DFT results

With r²SCAN+rVV10, we obtain for NaMo3Tc3Te3Se5 [R3] a unit cell volume (hexagonal axes) of 1000 Å³ and a number of atoms in the cell of 45.